Computed values

Compound  Symmetry  Functional  Result
Cr3Na4O8Zn  R-3m  r2SCAN+U  zz component of the Zn electric-field-gradient tensor in its principal axis system 2.66 ×10²¹ V/m²; (Vxx − Vyy)/Vzz at the Zn site 0.00; modulus of the zinc nuclear quadrupole coupling e²Qq/h 7.83 MHz; highest Zn NQR frequency 2.35 MHz; zz component of the Cr electric-field-gradient tensor in its principal axis system 1.81 ×10²¹ V/m²; (Vxx − Vyy)/Vzz at the Cr site 0.94
CuNpS3Tl  Cmcm  r²SCAN  zz component of the Tl electric-field-gradient tensor in its principal axis system 3.54 ×10²¹ V/m²; (Vxx − Vyy)/Vzz at the Tl site 0.61; zz component of the Cu electric-field-gradient tensor in its principal axis system 0.81 ×10²¹ V/m²; (Vxx − Vyy)/Vzz at the Cu site 0.57; modulus of the copper nuclear quadrupole coupling e²Qq/h 4.29 MHz; highest Cu NQR frequency 2.26 MHz
Zn11Ga17Al  Cm  r²SCAN  zz component of the Al electric-field-gradient tensor in its principal axis system -0.46 ×10²¹ V/m²; (Vxx − Vyy)/Vzz at the Al site 0.46; modulus of the aluminum nuclear quadrupole coupling e²Qq/h 1.62 MHz; highest Al NQR frequency 0.468 MHz
Br12MnY7  R-3  r2SCAN+rVV10  zz component of the Mn electric-field-gradient tensor in its principal axis system -0.026 ×10²¹ V/m²; (Vxx − Vyy)/Vzz at the Mn site 0.00; modulus of the manganese nuclear quadrupole coupling e²Qq/h 0.209 MHz; highest Mn NQR frequency 0.063 MHz
Ca2Ga3Ir2Zn  Cm  r²SCAN  zz component of the Zn electric-field-gradient tensor in its principal axis system 6.98 ×10²¹ V/m²; (Vxx − Vyy)/Vzz at the Zn site 0.24; modulus of the zinc nuclear quadrupole coupling e²Qq/h 20.6 MHz; highest Zn NQR frequency 6.11 MHz
HO5PZn2  Pnnm  r²SCAN  zz component of the H electric-field-gradient tensor in its principal axis system 4.25 ×10²¹ V/m²; (Vxx − Vyy)/Vzz at the H site 0.02; modulus of the hydrogen nuclear quadrupole coupling e²Qq/h 0.294 MHz; highest H NQR frequency 0.222 MHz; zz component of the P electric-field-gradient tensor in its principal axis system 1.00 ×10²¹ V/m²; (Vxx − Vyy)/Vzz at the P site 0.06
CaIn2Rh2  P4/mbm  r²SCAN  zz component of the Ca electric-field-gradient tensor in its principal axis system 6.85 ×10²¹ V/m²; (Vxx − Vyy)/Vzz at the Ca site 0.00; modulus of the calcium nuclear quadrupole coupling e²Qq/h 6.76 MHz; highest Ca NQR frequency 1.45 MHz; zz component of the Rh electric-field-gradient tensor in its principal axis system 3.86 ×10²¹ V/m²; (Vxx − Vyy)/Vzz at the Rh site 0.37
Au6NSr12  R-3  r²SCAN  zz component of the N electric-field-gradient tensor in its principal axis system 0.44 ×10²¹ V/m²; (Vxx − Vyy)/Vzz at the N site 0.00; modulus of the nitrogen nuclear quadrupole coupling e²Qq/h 0.219 MHz; highest N NQR frequency 0.164 MHz
Al2AuIr2MnTi2  P-4m2  r²SCAN  zz component of the Ti electric-field-gradient tensor in its principal axis system -0.51 ×10²¹ V/m²; (Vxx − Vyy)/Vzz at the Ti site 0.22; modulus of the titanium nuclear quadrupole coupling e²Qq/h 3.06 MHz; highest Ti NQR frequency 0.651 MHz; zz component of the Al electric-field-gradient tensor in its principal axis system -0.64 ×10²¹ V/m²
La2MgPd5  I4mm  r²SCAN  zz component of the La electric-field-gradient tensor in its principal axis system -8.65 ×10²¹ V/m²; (Vxx − Vyy)/Vzz at the La site 0.39; modulus of the lanthanum nuclear quadrupole coupling e²Qq/h 43.1 MHz; highest La NQR frequency 9.09 MHz; zz component of the Mg electric-field-gradient tensor in its principal axis system 1.92 ×10²¹ V/m²; (Vxx − Vyy)/Vzz at the Mg site 0.00
I6O18PdRb2  R-3  r²SCAN  zz component of the Rb electric-field-gradient tensor in its principal axis system 3.61 ×10²¹ V/m²; (Vxx − Vyy)/Vzz at the Rb site 0.00; modulus of the rubidium nuclear quadrupole coupling e²Qq/h 11.7 MHz; highest Rb NQR frequency 5.83 MHz; zz component of the I electric-field-gradient tensor in its principal axis system -54.9 ×10²¹ V/m²; (Vxx − Vyy)/Vzz at the I site 0.32
K2NaPaSe4  P2/m  r2SCAN+rVV10  zz component of the Na electric-field-gradient tensor in its principal axis system 0.26 ×10²¹ V/m²; (Vxx − Vyy)/Vzz at the Na site 0.93; modulus of the sodium nuclear quadrupole coupling e²Qq/h 0.659 MHz; highest Na NQR frequency 0.374 MHz; zz component of the Pa electric-field-gradient tensor in its principal axis system -24.8 ×10²¹ V/m²; (Vxx − Vyy)/Vzz at the Pa site 0.91
Al2As4Sr3  Pnnm  r2SCAN+rVV10  zz component of the Al electric-field-gradient tensor in its principal axis system -1.04 ×10²¹ V/m²; (Vxx − Vyy)/Vzz at the Al site 0.57; modulus of the aluminum nuclear quadrupole coupling e²Qq/h 3.69 MHz; highest Al NQR frequency 1.05 MHz
Mn2PaTe6Tl3  C2/m  r2SCAN+rVV10  zz component of the Mn electric-field-gradient tensor in its principal axis system 0.176 ×10²¹ V/m²; (Vxx − Vyy)/Vzz at the Mn site 0.20; modulus of the manganese nuclear quadrupole coupling e²Qq/h 1.40 MHz; highest Mn NQR frequency 0.418 MHz
C2PSiV4  P-6m2  r²SCAN  zz component of the Si electric-field-gradient tensor in its principal axis system -6.38 ×10²¹ V/m²; (Vxx − Vyy)/Vzz at the Si site 0.00; zz component of the C electric-field-gradient tensor in its principal axis system 0.18 ×10²¹ V/m²; (Vxx − Vyy)/Vzz at the C site 0.00; zz component of the P electric-field-gradient tensor in its principal axis system -3.77 ×10²¹ V/m²; (Vxx − Vyy)/Vzz at the P site 0.00
BNiRh2Y  P4/mmm  r²SCAN  zz component of the Rh electric-field-gradient tensor in its principal axis system -4.95 ×10²¹ V/m²; (Vxx − Vyy)/Vzz at the Rh site 0.58; zz component of the B electric-field-gradient tensor in its principal axis system 0.08 ×10²¹ V/m²; (Vxx − Vyy)/Vzz at the B site 0.00; modulus of the boron nuclear quadrupole coupling e²Qq/h 0.074 MHz; highest B NQR frequency 0.037 MHz
BiBrTe  P63mc  r2SCAN+rVV10  zz component of the Bi electric-field-gradient tensor in its principal axis system 2.90 ×10²¹ V/m²; (Vxx − Vyy)/Vzz at the Bi site 0.00; modulus of the bismuth nuclear quadrupole coupling e²Qq/h 29.6 MHz; highest Bi NQR frequency 4.93 MHz; zz component of the Te electric-field-gradient tensor in its principal axis system -5.18 ×10²¹ V/m²; (Vxx − Vyy)/Vzz at the Te site 0.00
Ag2Mg4Y  P42/mnm  r²SCAN  zz component of the Y electric-field-gradient tensor in its principal axis system -0.86 ×10²¹ V/m²; (Vxx − Vyy)/Vzz at the Y site 0.53; zz component of the Mg electric-field-gradient tensor in its principal axis system 0.66 ×10²¹ V/m²; (Vxx − Vyy)/Vzz at the Mg site 0.34; modulus of the magnesium nuclear quadrupole coupling e²Qq/h 3.16 MHz; highest Mg NQR frequency 0.929 MHz
GaMo  P4/nmm  r²SCAN  zz component of the Mo electric-field-gradient tensor in its principal axis system -2.06 ×10²¹ V/m²; (Vxx − Vyy)/Vzz at the Mo site 0.00; modulus of the molybdenum nuclear quadrupole coupling e²Qq/h 1.09 MHz; highest Mo NQR frequency 0.328 MHz; zz component of the Ga electric-field-gradient tensor in its principal axis system -8.19 ×10²¹ V/m²; (Vxx − Vyy)/Vzz at the Ga site 0.00
Br6InKTl2  R-3  r2SCAN+rVV10  zz component of the K electric-field-gradient tensor in its principal axis system 1.25 ×10²¹ V/m²; (Vxx − Vyy)/Vzz at the K site 0.00; modulus of the potassium nuclear quadrupole coupling e²Qq/h 1.82 MHz; highest K NQR frequency 0.912 MHz; zz component of the Tl electric-field-gradient tensor in its principal axis system 3.45 ×10²¹ V/m²; (Vxx − Vyy)/Vzz at the Tl site 0.00
CdCe2N2Se2  P42/nmc  r²SCAN  zz component of the Ce electric-field-gradient tensor in its principal axis system 14.8 ×10²¹ V/m²; (Vxx − Vyy)/Vzz at the Ce site 0.04; zz component of the Cd electric-field-gradient tensor in its principal axis system -4.67 ×10²¹ V/m²; (Vxx − Vyy)/Vzz at the Cd site 0.00; zz component of the N electric-field-gradient tensor in its principal axis system 0.43 ×10²¹ V/m²; (Vxx − Vyy)/Vzz at the N site 0.18
H2O6OsRb3  P21/m  r²SCAN  zz component of the H electric-field-gradient tensor in its principal axis system 3.92 ×10²¹ V/m²; (Vxx − Vyy)/Vzz at the H site 0.05; modulus of the hydrogen nuclear quadrupole coupling e²Qq/h 0.271 MHz; highest H NQR frequency 0.207 MHz
AgLa2Pt2  P4/mbm  r²SCAN  zz component of the La electric-field-gradient tensor in its principal axis system -5.35 ×10²¹ V/m²; (Vxx − Vyy)/Vzz at the La site 0.81; modulus of the lanthanum nuclear quadrupole coupling e²Qq/h 26.6 MHz; highest La NQR frequency 5.31 MHz; zz component of the Ag electric-field-gradient tensor in its principal axis system 9.01 ×10²¹ V/m²; (Vxx − Vyy)/Vzz at the Ag site 0.00
C11H13BrN2O  P21  r2SCAN+rVV10  zz component of the O electric-field-gradient tensor in its principal axis system -13.4 ×10²¹ V/m²; (Vxx − Vyy)/Vzz at the O site 0.48; modulus of the oxygen nuclear quadrupole coupling e²Qq/h 8.31 MHz; highest O NQR frequency 2.39 MHz; zz component of the Br electric-field-gradient tensor in its principal axis system 73.4 ×10²¹ V/m²; (Vxx − Vyy)/Vzz at the Br site 0.11
AcCrO6U  P-31c  r2SCAN+U  zz component of the O electric-field-gradient tensor in its principal axis system 2.96 ×10²¹ V/m²; (Vxx − Vyy)/Vzz at the O site 0.59; modulus of the oxygen nuclear quadrupole coupling e²Qq/h 1.83 MHz; highest O NQR frequency 0.519 MHz
Au4Ga5Y2  Fmmm  r²SCAN  zz component of the Y electric-field-gradient tensor in its principal axis system 6.44 ×10²¹ V/m²; (Vxx − Vyy)/Vzz at the Y site 0.17
BaF6GaK  P312  r²SCAN  zz component of the K electric-field-gradient tensor in its principal axis system 3.19 ×10²¹ V/m²; (Vxx − Vyy)/Vzz at the K site 0.00; modulus of the potassium nuclear quadrupole coupling e²Qq/h 4.65 MHz; highest K NQR frequency 2.33 MHz; zz component of the Ba electric-field-gradient tensor in its principal axis system 0.109 ×10²¹ V/m²; (Vxx − Vyy)/Vzz at the Ba site 0.00
Bi2IrMg6  Immm  r2SCAN+rVV10  zz component of the Bi electric-field-gradient tensor in its principal axis system 23.7 ×10²¹ V/m²; (Vxx − Vyy)/Vzz at the Bi site 0.91; modulus of the bismuth nuclear quadrupole coupling e²Qq/h 242 MHz; highest Bi NQR frequency 37.5 MHz
Ga3NbTi4  I4/mcm  r²SCAN  zz component of the Ti electric-field-gradient tensor in its principal axis system -0.66 ×10²¹ V/m²; (Vxx − Vyy)/Vzz at the Ti site 0.69; modulus of the titanium nuclear quadrupole coupling e²Qq/h 3.93 MHz; highest Ti NQR frequency 0.799 MHz; zz component of the Nb electric-field-gradient tensor in its principal axis system 16.7 ×10²¹ V/m²; (Vxx − Vyy)/Vzz at the Nb site 0.00
AcAsHLi  P4/nmm  r²SCAN  zz component of the As electric-field-gradient tensor in its principal axis system 5.33 ×10²¹ V/m²; (Vxx − Vyy)/Vzz at the As site 0.00; modulus of the arsenic nuclear quadrupole coupling e²Qq/h 40.1 MHz; highest As NQR frequency 20.0 MHz; zz component of the H electric-field-gradient tensor in its principal axis system -0.017 ×10²¹ V/m²; (Vxx − Vyy)/Vzz at the H site 0.00
Cl8Mn3Na2  R-3m  r2SCAN+U  zz component of the Na electric-field-gradient tensor in its principal axis system -0.48 ×10²¹ V/m²; (Vxx − Vyy)/Vzz at the Na site 0.00; modulus of the sodium nuclear quadrupole coupling e²Qq/h 1.20 MHz; highest Na NQR frequency 0.600 MHz; zz component of the Mn electric-field-gradient tensor in its principal axis system 0.98 ×10²¹ V/m²; (Vxx − Vyy)/Vzz at the Mn site 0.64
Cs2S2Sn  P21/c  r2SCAN+rVV10  zz component of the Sn electric-field-gradient tensor in its principal axis system -18.6 ×10²¹ V/m²; (Vxx − Vyy)/Vzz at the Sn site 0.58